Calculated properties

[DFT-r2SCAN] rhombohedral HfCdO3 in R-3: cell volume V (hexagonal axes, 30 atoms) = 393.7 Å³
[r2SCAN+rVV10] cubic TlSc3O in Pm-3m: cell volume V (5 atoms) = 86.30 Å³
[SCAN+rVV10] orthorhombic MoYN3 in Ama2: cell volume V (Z = 4) = 289.9 Å³
[DFT-PBE] orthorhombic PtCoRuSi6 in Imm2: cell volume V = 261.2 Å³, number of atoms in the cell = 18
[EAM (force field)] orthorhombic Pt4CoFe5 in Pmmm: cell volume V (Z = 1) = 125.1 Å³, volume per atom = 12.51 Å³
[PET-OMat-S (machine-learned potential)] monoclinic ZnMgC2N4 in P2/m: cell volume V = 88.82 Å³, number of formula units Z = 1
[PET-OMat-S (machine-learned potential)] Mn3Co2 in C2/m: cell volume V (Z = 2) = 111.3 Å³
[DFT-PBEsol] tetragonal Zn3AuCa in I4mm: cell volume V (10 atoms) = 188.3 Å³
[DFT-PBEsol] CsCl-type ZnZr: cell volume V = 35.59 Å³, number of atoms in the cell = 2, volume per atom = 17.79 Å³
[DFT-PBEsol] rhombohedral Ag3K3AsP in R3m: cell volume V (hexagonal axes, 24 atoms) = 629.3 Å³, volume per atom = 26.22 Å³
[DFT-r2SCAN] orthorhombic GaNi5Ca3 in Imma: cell volume V = 565.6 Å³, number of formula units Z = 4, volume per atom = 15.71 Å³
[DFT-PBEsol] orthorhombic Hg4CdSTe4 in Imm2: cell volume V = 650.1 Å³, number of atoms in the cell = 20, volume per atom = 32.51 Å³